Calculated properties

* B2 IrAl in Pm-3m: LDA unit-cell volume (2 atoms) 26.21 Å³
* D022 NbGa3: r²SCAN+rVV10 unit-cell volume (8 atoms) 124.7 Å³